{"formula": "Y3Si5 on a Ga2AsSb(001) substrate", "xc": "r2SCAN with HSE06 band edges", "remark": "this method failed a lab check: a barrier's change between two contacts on one III–V crystal; this method failed a lab check: a barrier's change between two nitrides or other such compounds on Si or Ge", "electron barrier [eV]": -0.236, "hole barrier [eV]": 0.647}
{"formula": "CaY2Te3", "sg": "Immm", "xc": "r2SCAN+rVV10", "calculated band gap with spin-orbit coupling [eV]": 0.00}
{"formula": "La3RuZn2", "sg": "P4/mmm", "case": "-1.6% biaxial strain in the (001) plane", "xc": "HSE06", "calculated band gap [eV]": 0.0}
{"formula": "RhGe on GaN(0001)", "xc": "r2SCAN with HSE06 band edges", "remark": "this method failed its lab check", "electron barrier [eV]": 0.75, "hole barrier [eV]": 2.40}
{"formula": "Ta4AlGe", "sg": "P4/mcc", "xc": "r2SCAN", "permittivity at 633 nm (ε1)": 7.0, "permittivity at 633 nm (ε2)": 23}
{"formula": "Pd2Ag5", "sg": "C2/m", "xc": "r2SCAN", "plasma frequency [eV]": 6.57, "rms Fermi velocity [×10⁵ m/s]": 10.4, "resistivity times mean free path [×10⁻¹⁶ Ω m²]": 12.3, "lowest plasma frequency [eV]": 5.93, "highest plasma frequency [eV]": 7.13, "resistivity times mean free path along best axis [×10⁻¹⁶ Ω m²]": 10.8}
{"formula": "SrSiN2 (100)", "sg": "P21/c", "case": "Sr-terminated, with 2 N beneath, from the bulk band edges", "xc": "r2SCAN", "surface ionization energy [eV]": 2.2}
{"formula": "TaFeNiPt", "sg": "Pmmm", "xc": "r2SCAN", "field gradient Vzz (Ni) [×10²¹ V/m²]": 1.48, "field gradient's asymmetry (Ni)": 0.19, "quadrupole coupling size (Ni) [MHz]": 5.80, "highest NQR line (Ni) [MHz]": 2.91}